Computed values

[SevenNet-l3i5 (machine-learned potential)] Sc4Y3N7 (space group #8): unit-cell volume (Z = 2) = 364.1 Å³
[MACE-MPA-0 (machine-learned potential)] NbMg7 (space group #225): cell volume V (Z = 4) = 683.9 Å³
[SCAN] trinickel silicide (Ni3Si) (space group #221): unit cell volume (Z = 1) = 41.03 Å³
[r2SCAN meta-GGA] AlAuAgAsS4 (space group #1): unit cell volume (8 atoms) = 178.7 Å³
[r2SCAN+rVV10] CdC4N2H4Cl2 (space group #12): cell volume V (26 atoms) = 327.6 Å³
[GGA-PBEsol] Li2LaYSe4 (space group P2/m): conventional cell volume = 188.6 Å³, number of atoms in the cell = 8
[HSEsol] CuMgAs (space group P63mc): volume of the conventional unit cell = 115.3 Å³, number of atoms in the cell = 6, volume per atom = 19.22 Å³
[GGA-PBEsol] Al2Mo3Nb3 (space group #25): unit cell volume (Z = 1) = 127.2 Å³
[PET-MAD-S 1.6 (machine-learned potential)] Ti4WRu3 (space group P4/mmm): cell volume V (8 atoms) = 119.1 Å³
[HSE06+D3] lead diselenide (PbSe2) (space group #164): unit cell volume = 73.41 Å³, number of formula units Z = 1, volume per atom = 24.47 Å³
[GGA-PBE] L10 ZnPt: conventional cell volume = 29.11 Å³, number of formula units Z = 1
[MACE-MPA-0 (machine-learned potential)] SnSrS3 (space group #221): volume of the conventional unit cell = 125.8 Å³, number of formula units Z = 1
[GGA-PBEsol] Ru5Mo (space group #65): cell volume V (12 atoms) = 164.1 Å³
[HSE06+D3] baddeleyite-type hafnium dioxide: volume of the unit cell = 135.6 Å³, number of atoms in the cell = 12
[SevenNet-0 (machine-learned potential)] CuZnRu2Sc8 (space group #139): unit cell volume = 481.4 Å³, number of atoms in the cell = 24
[GGA-PBEsol] NiNb2 (space group #140): cell volume V (Z = 4) = 182.6 Å³
[r2SCAN meta-GGA] Rb6IrF12 (space group R-3): cell volume V (hexagonal axes, 57 atoms) = 1395 Å³
[r2SCAN meta-GGA] HgTmO (space group #129): unit cell volume (Z = 2) = 111.7 Å³
[MACE-MPA-0 (machine-learned potential)] Mn3B4 (space group Immm): conventional cell volume (Z = 2) = 105.5 Å³
[r2SCAN+D3(BJ)] Zr4N3 (space group #65): volume of the unit cell = 191.5 Å³, number of atoms in the cell = 14
[GAM] VCr3S6 (space group R-3) (remark: not the ground state): unit cell volume (hexagonal axes, 30 atoms) = 549.0 Å³
[MACE-MPA-0+D3(BJ) (machine-learned potential)] ScSb3Se4TeS (space group Pm): unit-cell volume (Z = 1) = 264.6 Å³
[mBEEF] L12 PtMn3 (space group #221): volume of the unit cell (4 atoms) = 60.99 Å³
[PET-OMat-S (machine-learned potential)] Zr4CN3 (space group P-3m1): volume of the conventional unit cell (8 atoms) = 99.15 Å³
[r2SCAN+U] La2Zn2O5 (space group Pnma): unit cell volume = 500.0 Å³, number of atoms in the cell = 36
[MACE-MPA-0 (machine-learned potential)] In2YN3 (space group #71): volume of the unit cell (12 atoms) = 163.6 Å³, volume per atom = 13.64 Å³
[r2SCAN meta-GGA] SnInIr (space group #216): volume of the unit cell = 255.5 Å³, number of formula units Z = 4
[r2SCAN meta-GGA] Rb2NbSeCl5 (space group I4mm): unit cell volume = 529.6 Å³, number of atoms in the cell = 18
[r2SCAN meta-GGA] Tm2Ge2O7 (space group Fd-3m): conventional cell volume (88 atoms) = 949.5 Å³
[r2SCAN meta-GGA] LiTl (space group Pm-3m): volume of the unit cell (Z = 1) = 40.94 Å³
[PET-MAD-S 1.6 (machine-learned potential)] rock-salt CsF (space group Fm-3m): cell volume (8 atoms) = 217.9 Å³, volume per atom = 27.24 Å³
[r2SCAN+rVV10] Al2Ga3P3As2 (space group #160): volume of the conventional unit cell (hexagonal axes, 30 atoms) = 634.5 Å³, volume per atom = 21.15 Å³